Simulation summary

[r2SCAN+rVV10] monoclinic SrBi2O4(100) on top of cubic CrN(100): separation work = 0.59 J m⁻², minimum interfacial distance = 2.81 Å, dipole-induced potential shift at the interface = -0.91 eV
[HSE06] Al1 Au4 Ga3 Zr4 in #215, +2% uniaxial strain along [001]: volume = 21 A^3/atom
[r²SCAN] Ga1 Ni1 Pd1 in #129: DOS at the Fermi level = 0.50 per eV per atom
[r2SCAN with HSE06 band edges] zircon-type scandium orthophosphate, substitutional Hf impurity at the Sc site (remark: further charges may be stable): 0–0 transition energy for hole capture starting from charge state 0 = 5.68 eV, E_rel (h⁺ capture at q = 0) = 0.80 eV, mean energy of the phonons coupled to hole capture by a centre of charge 0 = 96 meV, S (Huang–Rhys, lower bound) for h⁺ capture at q = 0 = 8.3, classical activation barrier to radiationless hole capture at a centre of charge 0 = 7.45 eV, photoluminescence peak energy for radiative recombination of a valence-band hole with the defect in charge state 0 = 4.88 eV
[r²SCAN] Ge1 Si3 Ti4 in #11: dimensionless electron–phonon coupling (EPC) strength λ = 0.12, partial λ of the lowest three phonon branches relative to λ_tot = 8 %, superconducting transition temperature = 0.00 K, anisotropic Tc = 0.00 K, Sommerfeld constant γ including the electron-phonon factor (1 + λ) = 4.9 mJ/(K² mol of formula units), sum of the spin-up and spin-down DOS at the Fermi energy = 0.23 per eV per atom
[PET-MAD-S 1.6 (machine-learned potential)] As4 Si3 in #215: volume = 22 A^3/atom
[r2SCAN+D3] amorphous As38Si11Se51 (remark: a learned potential made the glass): energy of formation = -0.119 eV/atom
[r2SCAN+rVV10] C13H13N3O2 in #4: volume = 9 A^3/atom
[r²SCAN] Mg2CuAl in P4mm: Al quadrupolar coupling constant CQ (absolute value) = 0.580 MHz, highest NQR transition frequency for Al = 0.174 MHz
[HSE06] Cu3AsO4 in P-43m: computed energy gap = 0.4 eV
[r²SCAN] dinickel germanide(21-30) slab in #194, no spin: surface energy = 1.6 J m⁻²
[r2SCAN with HSE06 band edges] crystalline Mo3ZrN4/ZrO2, with 7 interfacial O atoms per nm² (remark: a learned potential made the glass; doubtful): φBp = 4.057 eV
[r²SCAN] Pd1 Sn1 U1 in #194: volume = 21 A^3/atom
[r2SCAN+rVV10] S2 Tb1 Tl1 in #166: electron effective mass in the ab plane = 1.1 m₀, electron effective mass along [001] = 0.94 m₀
[vdW-DF2] SrTiF6 in R-3m: hole conductivity effective mass (directional harmonic mean) = 2.960 m₀
[r2SCAN+rVV10] Ba2YGeSe5 in Cmc21: average Bader volume of Ba = 27.1 Å³, average Bader volume of Y = 15.8 Å³, average Bader volume of Ge = 17.5 Å³, average Bader volume of Se = 35.5 Å³
[PBEsol] LiAgC2N2 in R-3m: CBM effective mass = 0.42 m₀
[PBEsol] Na2MgZrSe4 in P2/m: E_f = -1.3 eV/atom
[MS-PBEl] As6 Ga5 In1 in #146: hole conductivity effective mass (directional harmonic mean) = 0.066 m₀
[r²SCAN] Cu1 Pt2 Sc4 in #166: bulk modulus = 111 GPa
[r2SCAN+rVV10] Cl5 Rb2 Ru1 in #123: magnetization M = 0.0 μB per atom
[r2SCAN+rVV10] C16H17NO in #7: average Bader charge of C = 0.09 e, average Bader charge of H = 0.06 e, average Bader charge of O = -1.25 e, average Bader charge of N = -1.34 e
[PBEsol+DMFT] TiRuO3 in R3c: computed energy gap = 1.7 eV
[r2SCAN with HSE06 band edges] benitoite-type BaSi4O9, H in an interstitial position: 0–0 transition energy for hole capture starting from charge state -1 = 3.64 eV
[optB88-vdW] ZrSe in P4/nmm: volume = 21 A^3/atom
[r²SCAN] MnP-type nickel germanide, dilute solid solution of calcium (remark: it replaces Ge; with a chemical potential of -0.23 eV for the replaced atom): enthalpy of dissolution of the solute from its elemental form = 0.41 eV
[r²SCAN] Nb2RhZn in Pmmm: E_f = -0.3 eV/atom
[r2SCAN+SOC] La2Zr2O5Se2 in I4/mmm: r2SCAN+SOC band gap = 2.10 eV
[r²SCAN] Al2 O7 Ti2 in #15, +2.25% uniaxial strain along [001], other dimensions held: CBM effective mass = 2.45 m₀
[r2SCAN+U] Li2 O12 P3 Ti2 in #60: first-order pressure coefficient of the electronic gap = 1.1 meV/GPa, computed band-gap deformation potential dE_g/d ln V = -0.14 eV, computed volume deformation potential of the minimum direct band gap = -0.14 eV, d(log moment)/d(log volume) = 0.40, inverse volume compressibility = 121 GPa
[r2SCAN+rVV10] Be1 Cl3 Rb1 in #36: E_hull = 11 meV per atom, atomisation energy per atom = 3.73 eV/atom, mass per unit volume = 2.65 g/cm³
[MACE-MPA-0 (machine-learned potential)] Co3 Cs2 K1 Se6 in #12, -1.2% biaxial strain in the (100) plane: strain energy = 1.413 meV per atom, mean in-plane stress (negative in compression) = -0.838 GPa